DFT results

Q: What does HSE give for orthorhombic Cs₂GeP₂ [Ibam, no. 72]?
A: The min. optical phonon freq. at Γ (imag. as negative) is 35.96 cm-1.

Task: estimate the r²SCAN result for cubic Zn₆Hf₆N [Fd3̄m, no. 227].
Answer: G-modulus 69 GPa and tensile modulus 175 GPa